First-principles data

hcp elemental silver
functional: r2SCAN
unit cell volume (2 atoms): 34.72 Å³

Fr$_{2}$ZnF$_{5}$ in P4/mmm, no. 123
functional: PET-MAD-S 1.6 (machine-learned potential)
unit cell volume (Z = 1): 163.8 Å³
volume per atom: 20.48 Å³

CaO$_{2}$ (calcium peroxide) in Immm, no. 71
functional: HISS
unit cell volume: 75.60 Å³
number of formula units Z: 2

InAlGa2O6 in Cm
functional: PBEsol
unit cell volume (20 atoms): 221.6 Å³

LuCuZn₂O₄ in P3̄m1, #164
functional: r2SCAN
unit cell volume: 104.2 Å³
number of formula units Z: 1

Cd$_{2}$OS in Pna2$_{1}$, no. 33
functional: r²SCAN+rVV10
unit cell volume: 319.8 Å³
number of formula units Z: 4

zinc-blende mercuric selenide
functional: PBEsol
unit cell volume (8 atoms): 229.8 Å³

KRh2B2 in I4/mmm
functional: r2SCAN
unit cell volume (10 atoms): 179.3 Å³
volume per atom: 17.93 Å³

Ca$_{5}$CdPb$_{3}$ in P6$_{3}$/mcm, no. 193
functional: r2SCAN
unit cell volume: 544.0 Å³
number of formula units Z: 2

hcp yttrium
functional: MACE-MPA-0 (machine-learned potential)
unit cell volume: 64.87 Å³
number of atoms in the cell: 2

Ta$_{11}$ReSi$_{24}$ in C2, no. 5
functional: r2SCAN
unit cell volume (72 atoms): 1027 Å³
volume per atom: 14.26 Å³

MgAl6O10 in Cm
functional: r2SCAN
unit cell volume (136 atoms): 1269 Å³

Be2SiS4 in I-42m
functional: HSE06
unit cell volume (14 atoms): 238.0 Å³
volume per atom: 17.00 Å³

BaMnTaO$_{5}$ in Pbam, no. 55
functional: r²SCAN+U
unit cell volume: 463.4 Å³
number of formula units Z: 4

zinc-blende GaN in F-43m
functional: r²SCAN0
unit cell volume: 89.36 Å³
number of atoms in the cell: 8

CdPb$_{5}$Se$_{3}$Te$_{3}$ in P3m1, no. 156
functional: PBEsol
unit cell volume (12 atoms): 438.9 Å³

Ni$_{2}$ZnIn$_{2}$ in P$\bar{3}$m1, no. 164
functional: r2SCAN
unit cell volume: 80.45 Å³
number of formula units Z: 1

GaAlAs2 in P3m1
functional: PBE+D3
unit cell volume: 92.62 Å³
number of formula units Z: 1

Cd$_{2}$Zn$_{5}$Te$_{7}$ in R3m, no. 160
functional: bond-order (force field)
unit cell volume (hexagonal axes, Z = 3): 1224 Å³

TiAg in Pm$\bar{3}$m, no. 221
functional: r2SCAN
unit cell volume: 34.94 Å³
number of formula units Z: 1

Sc$_{3}$FeRu$_{2}$Si$_{3}$ in Amm2, no. 38
functional: PBEsol
unit cell volume: 265.6 Å³
number of formula units Z: 2

LaPdCu in P6$_{3}$/mmc, no. 194
functional: r2SCAN
unit cell volume: 129.4 Å³
number of atoms in the cell: 6
volume per atom: 21.57 Å³

BN (boron nitride) in P6$_{3}$/mmc, no. 194
functional: r²SCAN+rVV10
unit cell volume (4 atoms): 37.88 Å³

Cu$_{2}$ZnGeSe$_{3}$Te in Cm, no. 8
functional: GAM
unit cell volume: 407.6 Å³
number of formula units Z: 2
volume per atom: 25.47 Å³

MnZn$_{12}$ in Im$\bar{3}$, no. 204
functional: PBEsol
unit cell volume: 374.1 Å³
number of formula units Z: 2

CaLaAlO$_{4}$ in I4mm, no. 107
functional: SevenNet-0 (machine-learned potential)
unit cell volume (14 atoms): 172.4 Å³
volume per atom: 12.32 Å³

BAl$_{4}$PSb$_{4}$ in R3m, no. 160
functional: PBEsol
unit cell volume (hexagonal axes): 751.0 Å³
number of atoms in the cell: 30

SrGeO$_{3}$ (strontium germanate) in P2$_{1}$/c, no. 14
functional: r2SCAN
unit cell volume: 593.2 Å³
number of formula units Z: 8

Th4Os2I3 in P-3m1
functional: r²SCAN+rVV10
unit cell volume: 291.0 Å³
number of formula units Z: 1
volume per atom: 32.33 Å³

HfSi$_{5}$C$_{6}$ in P3m1, no. 156
functional: PET-OMat-S (machine-learned potential)
unit cell volume: 136.8 Å³
number of formula units Z: 1
volume per atom: 11.40 Å³

FeRh$_{6}$Al in C2/m, no. 12
functional: r2SCAN
unit cell volume (Z = 2): 217.1 Å³

Ag$_{3}$HgSe$_{2}$ in R32, no. 155
functional: r2SCAN
unit cell volume (hexagonal axes, 18 atoms): 406.6 Å³
volume per atom: 22.59 Å³